Simulation summary

## Ag2Te4O11 (space group P-1)
r2SCAN results
mean Bader basin volume (Ag): 18.3 Å³
mean Bader basin volume (Te): 11.8 Å³
mean Bader basin volume (O): 12.8 Å³

## Ba3SrIrO6 (space group R-3c)
r2SCAN results
mean Bader charge (Ba): 1.53 e
mean Bader charge (Sr): 1.52 e
mean Bader charge (Ir): 1.58 e
mean Bader charge (O): -1.28 e

## La₄PdPS₂ (space group P2/m, monoclinic)
PBEsol results
formation energy: -1.64 eV per atom

## RbZrCl5 (space group C2/c)
r²SCAN+rVV10 results
nearest neighbours (Zr–Cl): 2.41 Å
nearest neighbours (Rb–Cl): 3.25 Å